{"compound": "Sn₂K₂S₃", "space_group": "I2₁3", "method": "r2SCAN+rVV10", "electron density of states mass [m_e]": 2.0, "effective density of conduction states at 300 K [per cm³]": 7.3e+19, "distance to the next conduction band [eV]": 0.00, "hole mass [m_e]": 0.47, "hole density of states mass [m_e]": 0.42, "effective density of valence states at 300 K [per cm³]": 6.9e+18}
{"compound": "TaTiO₄", "space_group": "Cmm2", "method": "r2SCAN+U", "electron density of states mass [m_e]": 3.8, "effective density of conduction states at 300 K [per cm³]": 1.8e+20, "distance to the next conduction band of its spin [eV]": 0.01, "hole mass [m_e]": 26, "hole density of states mass [m_e]": 13, "effective density of valence states at 300 K [per cm³]": 1.1e+21}
{"compound": "Hf3Pd3Sb4", "space_group": "I-43d", "method": "DFT-r2SCAN", "electron density of states mass [m_e]": 0.71, "effective density of conduction states at 300 K [per cm³]": 1.5e+19, "distance to the next conduction band [eV]": 0.00, "hole mass [m_e]": 1.9, "hole density of states mass [m_e]": 11, "effective density of valence states at 300 K [per cm³]": 9.4e+20}
{"compound": "PrSrCsBr₆", "space_group": "P3̄1c", "method": "r2SCAN+rVV10", "electron density of states mass [m_e]": 14, "effective density of conduction states at 300 K [per cm³]": 1.4e+21, "distance to the next conduction band [eV]": 0.00, "hole mass [m_e]": 4.4, "hole density of states mass [m_e]": 11, "effective density of valence states at 300 K [per cm³]": 9.2e+20}
{"compound": "Ag₃PS₃", "space_group": "C2/c", "method": "DFT-r2SCAN", "electron density of states mass [m_e]": 1.1, "effective density of conduction states at 300 K [per cm³]": 2.8e+19, "distance to the next conduction band [eV]": 0.16, "hole mass [m_e]": 1.3, "hole density of states mass [m_e]": 1.9, "effective density of valence states at 300 K [per cm³]": 6.6e+19}
{"compound": "LaBO₃", "space_group": "P1̄", "method": "DFT-r2SCAN", "electron density of states mass [m_e]": 13, "effective density of conduction states at 300 K [per cm³]": 1.2e+21, "distance to the next conduction band [eV]": 0.00, "hole mass [m_e]": 2.9, "hole density of states mass [m_e]": 6.2, "effective density of valence states at 300 K [per cm³]": 3.8e+20}
{"compound": "Cr₂Sr₂RbF₁₁", "space_group": "I4/mmm", "method": "r2SCAN+U", "electron density of states mass [m_e]": 4.1, "effective density of conduction states at 300 K [per cm³]": 2.1e+20, "distance to the next conduction band of its spin [eV]": 0.18, "hole mass [m_e]": 26, "hole density of states mass [m_e]": 17, "effective density of valence states at 300 K [per cm³]": 1.8e+21}
{"compound": "PtLa₆O₁₂", "space_group": "R3̄", "method": "DFT-r2SCAN", "electron density of states mass [m_e]": 3.2, "effective density of conduction states at 300 K [per cm³]": 1.4e+20, "distance to the next conduction band of its spin [eV]": 0.02, "distance to the conduction bottom of the other spin [eV]": 2.62, "hole mass [m_e]": 17, "hole density of states mass [m_e]": 9.6}